Compound	Symmetry	System	Theory	Remark	Result
Ag1 Sr2 Zn1	Fm-3m	-	r²SCAN	-	imaginary part of the interband dielectric function at 0.5 eV 41; imaginary part of the interband dielectric function at 0.75 eV 21; imaginary part of the interband dielectric function at 1 eV 8.7; imaginary part of the interband dielectric function at 1.25 eV 5.4; imaginary part of the interband dielectric function at 1.5 eV 4.7; imaginary part of the interband dielectric function at 2 eV 4.4
C14H11N3S	C2	-	r2SCAN+rVV10	-	zz component of the S electric-field-gradient tensor in its principal axis system -20.7 ×10²¹ V/m²; (Vxx − Vyy)/Vzz at the S site 0.91; magnitude of CQ(S) 34.8 MHz; max. NQR freq. (S) 19.7 MHz
amorphous arsenic-tellurium-selenium (31 at.% As, 50 at.% Te and 19 at.% Se)	-	-	r2SCAN+rVV10	a learned potential made the glass	density ρ 5.21 g/cm³
Ca3 N2 O1 Zn1	P4/mmm	-	r²SCAN	-	root mean square atomic displacement (Ca, ∥ c, 298 K) 0.075 Å; square root of the mean-square displacement (MSD) of Ca along an axis normal to c at 298 K 0.078 Å; root mean square atomic displacement (Zn, ∥ c, 298 K) 0.072 Å; square root of the mean-square displacement (MSD) of Zn along an axis normal to c at 298 K 0.089 Å; root mean square atomic displacement (O, ∥ c, 298 K) 0.075 Å; square root of the mean-square displacement (MSD) of O along an axis normal to c at 298 K 0.093 Å
YCoMnF7	Cc	-	r2SCAN+U	-	net magnetization 0.00 μB/atom
La2Cu2O5	C2/c	(001) surface, ending in Cu over CuO2	r²SCAN	-	local magnetic moment of the topmost Cu atoms 0.51 μB
Rb3 S3 Sb1	P2_13	-	r2SCAN+rVV10 and r2SCAN	signs depend on the cell's orientation	piezoelectric polarisation per unit strain, e14 0.04 C m⁻²
Ag2 S1 Se3 Tl2	C2	-	r2SCAN+rVV10	-	real part of the dielectric constant at a wavelength of 633 nm 5.1; ε2 at 633 nm 8.0
As1 Au1 Se1	Pca2_1	-	perturbation theory (r2SCAN)	-	high-frequency dielectric constant used as input to AMSET 15.6
(1 1 0) Mo1 Zr5 surface	C2/m	-	r²SCAN	-	E_surf 1.71 J/m2
beta-Co	-	-3% [001] uniaxial strain	PBEsol+DMFT	-	largest lasting magnetic moment of any d shell in the paramagnetic regime 0.657 μB; max. instantaneous d moment 1.589 μB; quasiparticle mass enhancement factor m*/mb 2.092
Pt7 Rh4 Ta1	P-1	-	r²SCAN	-	mean Ta Bader volume 11.4 Å3; mean Rh Bader volume 13.9 Å3; mean Pt Bader volume 16.0 Å3
cubic MgCu2 (100)/cubic sodium chloride (100) interface	-	-	r2SCAN+rVV10	-	shortest nearest-neighbour distance across the interface 2.66 Å; interface dipole 1.38 eV
P3 Pr1 Si1	Pna2_1	-	r²SCAN	-	elastic constant C11 119 GPa; elastic constant C12 42.9 GPa; elastic constant C13 13.9 GPa; elastic constant C22 141 GPa; elastic constant C23 33.0 GPa; elastic constant C33 167 GPa
Ce1 Hf1 O8 Ti2	I-4	-	r²SCAN	-	ΔE_hull 51 meV per atom; cohesive energy 7.03 eV per atom; density ρ 6.58 g/cm³; SOC-corrected formation energy -3.492 eV per atom
(0 1 0) Be1 Hf1 surface	Cmcm	top layer Hf, then Be	r²SCAN	-	change in distance of the outermost Hf atoms from the slab midplane on relaxation -0.14 Å
Ca1 Cl4 Mn1	P2/m	freestanding sheet, 2-layer	rVV10	-	cleavage energy Ecl 0.23 J/m2
C3 In2 N6	R-3c	O_N, host decomposition products as atomic reservoirs	r2SCAN with HSE06 band edges	further charges may be stable	formation energy ΔEf with the Fermi level at the center of the bandgap 1.00 eV
cubic rubidium sulfide (110)/cubic germanium (110) interface	-	-	r2SCAN+rVV10	-	work of separation 0.761 J/m2; shortest nearest-neighbour distance across the interface 2.30 Å; interface dipole -3.04 eV
(1 0 0) Ga3 N1 P2 surface	I-4m2	3.6 Å thick film	HSEsol	-	surface electron affinity 3.66 eV
Co2 Mn1 O6	P-1	-	r2SCAN+U+rVV10	-	bulk modulus K 80 GPa
Ca2Pt2Sn	Immm	-	r²SCAN	-	ΔHf -1.00 eV per atom
C19H19FeN	P2_1	-	r2SCAN+rVV10	-	dNN(H–C) 1.08 Å; dNN(N–C) 1.27 Å; C–C nearest-neighbor distance 1.39 Å; dNN(Fe–C) 2.01 Å
Mo1 Ni6 Sb1	Pmm2	-	r²SCAN	-	mean Mo Bader volume 13.3 Å3; mean Ni Bader volume 11.2 Å3; mean Sb Bader volume 15.8 Å3